Computed values

Ca2Fe2Co3C4 (Fmmm) was studied in r2SCAN, where its magnetic moment equals 0.8 μB/formula unit.

dicopper oxide (Pn-3m) was studied in r²SCAN+rVV10, where its total spin moment equals 0.00 μB/formula unit.

Within r²SCAN+rVV10, Al7Te8I5 (P1) is found to have a magnetic moment of 0.00 μB/formula unit.

Within r2SCAN, Co2SnGe (P21/c) is found to have a magnetic moment of 0.00 μB per formula unit.

lithium pentafluoroorthotellurate (C2/m) was studied in r²SCAN+D4, where its magnetic moment per formula unit equals 0.00 μB.

Within vdW-DF3-opt2, LiW2N4H3 (R3m) is found to have a net magnetic moment of 0.00 μB per formula unit.

Within rMS-RPBEl, Ti2NbVO8 (P2/m) (remark: another spin order may be lower) is found to have a magnetic moment per formula unit of 1.95 μB.

Within r²SCAN+U, NdNiO2 (P4/mmm) (remark: 4f moments left out) is found to have a total magnetic moment per formula unit of 0.00 μB.